AgBi$_3$Te$_4$ in #139 by DFT-HSE06 → unit cell volume 505.4 Å³, number of atoms in the cell 16, volume per atom 31.58 Å³
WTiZrSnS$_8$ in #2 by SevenNet-l3i5 (machine-learned potential) → unit cell volume (12 atoms) 266.2 Å³
LiBa2CuTe4 in P-4m2 by r2SCAN+rVV10 → unit cell volume 240.7 Å³, number of atoms in the cell 8, volume per atom 30.09 Å³
ScTi$_3$N$_4$ in #65 by GFN1-xTB (tight binding) → unit cell volume 149.2 Å³, number of atoms in the cell 16
Na$_2$As$_2$SeS$_3$ in #1 by DFT-r2SCAN → unit cell volume 197.5 Å³, number of atoms in the cell 8
NaCl-type SnAs by DFT (LDA) → unit cell volume 182.3 Å³, number of atoms in the cell 8, volume per atom 22.79 Å³
Ge$_3$Sb$_2$SeTe$_5$ in #160 by r2SCAN+rVV10 → unit cell volume (hexagonal axes, 33 atoms) 947.8 Å³
ScO in #59 by DFT-r2SCAN → unit cell volume 172.7 Å³, number of atoms in the cell 12
Ba$_2$ScZrO$_6$ in #225 by DFT-HSE06 → unit cell volume 587.0 Å³, number of formula units Z 4
KLuS$_2$ in #164 by DFT-PBEsol → unit cell volume (4 atoms) 97.18 Å³
wurtzite-stannite Cu$_2$CdSiSe$_4$ by PET-OMat-S (machine-learned potential) → unit cell volume 369.1 Å³, number of formula units Z 2
Rb3NI in P-1 by r2SCAN+rVV10 → unit cell volume (10 atoms) 531.6 Å³, volume per atom 53.16 Å³
BaMg2CrN4 in Pmn21 by DFT-r2SCAN → unit cell volume 228.0 Å³, number of formula units Z 2, volume per atom 14.25 Å³
BaTb2NiO5 in Immm by DFT-r2SCAN → unit cell volume 247.1 Å³, number of formula units Z 2, volume per atom 13.73 Å³
Sc2Se3 in P21/m by r2SCAN+rVV10 → unit cell volume (10 atoms) 242.7 Å³
SrInAs in #187 by revTPSS → unit cell volume 84.80 Å³, number of formula units Z 1
CdSrICl$_3$ in #160 by DFT-PBEsol → unit cell volume (hexagonal axes) 563.6 Å³, number of atoms in the cell 18, volume per atom 31.31 Å³
Cd$_3$Y$_3$Au$_2$Ag in #189 by rMS-RPBEl → unit cell volume (Z = 1) 205.0 Å³, volume per atom 22.78 Å³
Pb$_2$GeSn in #156 by DFT-PBE → unit cell volume 147.0 Å³, number of atoms in the cell 4
CaPd2Ge2 in I4/mmm by PET-OMAD-S (machine-learned potential) → unit cell volume (Z = 2) 183.7 Å³, volume per atom 18.37 Å³
CO$_2$ in #227 by MACE-MPA-0+D3(BJ) (machine-learned potential) → unit cell volume 247.7 Å³, number of formula units Z 8
Pb$_3$WO$_6$ in #225 by PET-OMAD-S (machine-learned potential) → unit cell volume (40 atoms) 626.0 Å³, volume per atom 15.65 Å³
In3B2As5 in Imm2 by DFT-HSE06 → unit cell volume (20 atoms) 430.5 Å³
LiBiSe2 in R-3m by DFT-PBEsol → unit cell volume (hexagonal axes) 280.9 Å³, number of formula units Z 3, volume per atom 23.41 Å³
Cu$_2$MoSe$_4$ in #121 by optB86b-vdW → unit cell volume 325.5 Å³, number of atoms in the cell 14, volume per atom 23.25 Å³
MgTiIrAl in #216 by DFT-PBEsol → unit cell volume 237.5 Å³, number of formula units Z 4, volume per atom 14.85 Å³
Li$_4$Mn$_3$V$_3$Sb$_2$O$_{16}$ in #1 by r2SCAN+U → unit cell volume (Z = 1) 294.6 Å³
Ba2AsCl in P4/mmm by DFT-PBEsol → unit cell volume 136.9 Å³, number of atoms in the cell 4
Ti$_2$MoAu in #123 by DFT-r2SCAN → unit cell volume 64.96 Å³, number of atoms in the cell 4
LiK$_2$BiCl$_6$ in #146 by DFT-HSE06 → unit cell volume (hexagonal axes, Z = 3) 851.8 Å³
Na2CdSn in P63/mmc by r2SCAN+rVV10 → unit cell volume 213.6 Å³, number of formula units Z 2
InGaS3 in P-3m1 by optB86b-vdW → unit cell volume 225.5 Å³, number of formula units Z 2, volume per atom 22.55 Å³